r2SCAN predicts that tetragonal Nb2MoGe2 [#127] has a unit cell volume (10 atoms) of 162.2 Å³.
r2SCAN predicts that La3Au2 [I4/mmm] has a unit cell volume (10 atoms) of 294.5 Å³.
PET-OMAD-S (machine-learned potential) gives tetragonal SrIr2Ge2 [#139] a unit cell volume of 185.8 Å³ and a number of formula units Z of 2.
PBEsol gives orthorhombic Ta3WO8 [#65] a unit cell volume (Z = 2) of 276.1 Å³.
rVV10 predicts that monoclinic PdSe2O5 [#15] has a unit cell volume (32 atoms) of 473.7 Å³ and a volume per atom of 14.80 Å³.
r2SCAN gives cubic Ba2YAsO6 [#225] a unit cell volume of 550.8 Å³ and a number of atoms in the cell of 40.
HSE12s predicts that tetragonal Ti2Ni [#140] has a unit cell volume of 174.6 Å³ and a number of atoms in the cell of 12.
r2SCAN predicts that tetragonal Ti4GeSi7 [#99] has a unit cell volume of 171.8 Å³ and a number of formula units Z of 1.
PBEsol predicts that trigonal Fe2Al3 [#164] has a unit cell volume of 70.23 Å³, a number of atoms in the cell of 5 and a volume per atom of 14.05 Å³.
r²SCAN+rVV10 predicts that rhombohedral MgGa2Te4 [#166] has a unit cell volume (hexagonal axes, 21 atoms) of 644.7 Å³.
r²SCAN+rVV10 predicts that orthorhombic CsRbPtP2 [#63] has a unit cell volume of 583.6 Å³ and a number of atoms in the cell of 20.
PBE predicts that cubic Ga4P3N [#215] has a unit cell volume of 146.4 Å³, a number of atoms in the cell of 8 and a volume per atom of 18.30 Å³.